DFT-LDA gives GeHfN₄Sn₂ (space group Cm, #8) a volume of the conventional unit cell (Z = 2) of 236.3 Å³ and a volume per atom of 14.77 Å³.

DFT (PBE) predicts that rock-salt ScAs (space group Fm-3m) has a cell volume of 165.4 Å³ and a number of formula units Z of 4.